Mg$_2$ZnAl$_3$ [Cm]; r2SCAN meta-GGA; unscreened intraband plasma energy 5.84 eV; lowest bare plasma energy over all polarisations 5.17 eV; energy of the lowest plasmon mode 13.37 eV; −Re(ε)/Im(ε) at a wavelength of 633 nm 0.11; percentage of solar radiation absorbed by an opaque slab 30 %; visible light transmission (VLT) through a 10 nm film 6 %
CaYb$_2$O$_4$ [Pnma]; r2SCAN meta-GGA; bulk modulus B 120 GPa
Sc$_3$AlN$_2$ [P6$_3$/mmc]; DFT (PBEsol); modulus of elasticity in shear 96 GPa; Young's modulus (Y) 232 GPa
RbCrSbCl$_6$ [C2]; r2SCAN+U+rVV10; electron effective mass along the b axis 7.6 m_0; effective mass of electrons at an angle of 17° to [101] 13 m_0; effective mass of electrons at an angle of 18° to [10$\bar{1}$] 26 m_0
Mn$_4$RhS$_8$ [C2/m]; r2SCAN meta-GGA; principal EFG component V$_{zz}$ at the Rh site -1.78 ×10²¹ V/m²; asymmetry parameter η of the Rh EFG tensor 0.91
perovskite potassium nickel trifluoride; revPBE+D3; rigidity modulus μ of the isotropic aggregate 39.0 GPa; aggregate Young's modulus 99.0 GPa; polycrystalline Poisson's ratio ν 0.270; elastic stiffness constant C$_{11}$ 136 GPa; elastic stiffness constant C$_{12}$ 39.9 GPa; elastic stiffness constant C$_{13}$ 39.9 GPa; vs experiment: shear modulus = 45.6 GPa (cubic perovskite, 298 K, Hill average of measured single-crystal elastic constants, ultrasonic pulse), Poisson's ratio = 0.273 (perovskite, 298 K, Hill average of measured single-crystal constants, ultrasonic pulse)
cubic indium phosphide [F$\bar{4}$3m], In-site Mg adjacent to P-site C; HSE06 hybrid DFT; E$_b$ for E$_F$ at midgap (positive if bound) -0.41 eV; E$_b$ for E$_F$ at the CBM (positive if bound) -0.41 eV; E$_b$ for neutral pair from neutral constituents (positive if bound) 0.03 eV
W2NiIr [Pmmm]; r2SCAN meta-GGA; shortest W–W distance 2.61 angstrom; closest Ni–Ir contact distance 2.67 angstrom